{"compound": "potassium monophosphide", "space_group": "P212121", "method": "PBEsol", "unit cell volume (16 atoms) [Å³]": 436.5}
{"compound": "Ag3ZnIn8", "space_group": "Pm-3m", "method": "PET-OMat-S (machine-learned potential)", "unit cell volume [Å³]": 300.5, "number of formula units Z": 1}
{"compound": "cubic perovskite rubidium germanium iodide", "method": "r²SCAN", "unit cell volume [Å³]": 206.1, "number of formula units Z": 1}
{"compound": "LaAuIn6", "space_group": "P4/mmm", "method": "r²SCAN", "volume of the conventional unit cell (8 atoms) [Å³]": 209.7}
{"compound": "ScAl2Si2", "space_group": "P-3m1", "method": "r²SCAN", "unit cell volume [Å³]": 92.30, "number of formula units Z": 1}
{"compound": "Er2Ni2Ga", "space_group": "Immm", "method": "r²SCAN", "volume of the conventional unit cell (10 atoms) [Å³]": 177.0}
{"compound": "H4NiO2Br2", "space_group": "C2/m", "method": "r²SCAN", "volume of the conventional unit cell [Å³]": 268.2, "number of formula units Z": 2, "volume per atom [Å³]": 14.90}
{"compound": "Ca2Pt3Ag", "space_group": "R-3m", "method": "r2SCAN+SOC", "conventional cell volume (hexagonal axes) [Å³]": 345.3, "number of formula units Z": 3}
{"compound": "IrPt4", "space_group": "I4/m", "method": "r²SCAN", "cell volume [Å³]": 150.6, "number of atoms in the cell": 10}
{"compound": "Ga5ScN6", "space_group": "Pmm2", "method": "r²SCAN", "volume of the conventional unit cell [Å³]": 143.1, "number of formula units Z": 1}
{"compound": "IrPd2Sn4", "space_group": "R-3m", "method": "r²SCAN", "unit-cell volume (hexagonal axes) [Å³]": 440.4, "number of formula units Z": 3}
{"compound": "ordered Si0.75Ge0.25SSe", "space_group": "P1", "method": "LDA", "volume of the conventional unit cell (12 atoms) [Å³]": 286.2}
{"compound": "BaPdIn", "space_group": "P-6m2", "method": "SG4", "volume of the conventional unit cell [Å³]": 86.82, "number of atoms in the cell": 3}
{"compound": "RuWPt4Al8", "space_group": "C2/m", "method": "PET-OMat-S (machine-learned potential)", "unit cell volume [Å³]": 439.3, "number of atoms in the cell": 28}
{"compound": "BiMoO4", "space_group": "Cmcm", "method": "r2SCAN+U", "cell volume (Z = 4) [Å³]": 327.8}
{"compound": "alpha-PdSn2", "method": "r²SCAN", "unit cell volume (48 atoms) [Å³]": 1055}
{"compound": "Sc4InN5", "space_group": "I4/m", "method": "MS1", "conventional cell volume [Å³]": 236.5, "number of formula units Z": 2, "volume per atom [Å³]": 11.82}
{"compound": "Ag2In", "space_group": "P63/mmc", "method": "PET-OMat-S (machine-learned potential)", "unit cell volume (6 atoms) [Å³]": 118.9}
{"compound": "HfOI2", "space_group": "Cm", "method": "HSE06+D3(BJ)", "unit cell volume [Å³]": 181.7, "number of formula units Z": 2, "volume per atom [Å³]": 22.71}
{"compound": "BaLaCuS3", "space_group": "P21/m", "method": "r²SCAN", "unit cell volume (Z = 2) [Å³]": 317.6}
{"compound": "Ruddlesden-Popper Ba2ZrO4", "method": "SevenNet-l3i5 (machine-learned potential)", "conventional cell volume (Z = 2) [Å³]": 245.7}
{"compound": "Mg2Au3NbO6", "space_group": "C2/m", "method": "HSE06", "unit cell volume (Z = 2) [Å³]": 309.6}
{"compound": "ordered PbS0.5Se0.5", "space_group": "R-3m", "method": "PBE", "unit cell volume (hexagonal axes, 12 atoms) [Å³]": 341.3}
{"compound": "TaSiC2", "space_group": "P63mc", "method": "MACE-MPA-0 (machine-learned potential)", "cell volume (8 atoms) [Å³]": 99.80, "volume per atom [Å³]": 12.47}